{"compound": "tetragonal CsAuI3 perovskite", "method": "B3LYP", "volume of the unit cell (20 atoms) [Å³]": 1005}
{"compound": "Ba2ZnSi2O7", "space_group": "#15", "method": "DFT-r2SCAN", "volume of the unit cell [Å³]": 714.7, "number of atoms in the cell": 48}
{"compound": "Ir2AgAuSn8", "space_group": "#139", "method": "r²SCAN+SOC", "volume of the unit cell (Z = 2) [Å³]": 557.0}
{"compound": "InTiN2", "space_group": "#166", "method": "DFT-PBEsol", "volume of the unit cell (hexagonal axes) [Å³]": 133.0, "number of atoms in the cell": 12}
{"compound": "h-ScN", "space_group": "P63/mmc", "method": "DFT-PBEsol", "volume of the unit cell (Z = 2) [Å³]": 52.85, "volume per atom [Å³]": 13.21}
{"compound": "W2MoS9", "space_group": "#65", "method": "DFT-PBE", "volume of the unit cell [Å³]": 672.8, "number of formula units Z": 2}
{"compound": "Zn4Se3O", "space_group": "#215", "method": "DFT-PBEsol", "volume of the unit cell [Å³]": 154.6, "number of atoms in the cell": 8}
{"compound": "ScTiCu4Al2", "space_group": "#123", "method": "SOGGA11", "volume of the unit cell (Z = 1) [Å³]": 120.5}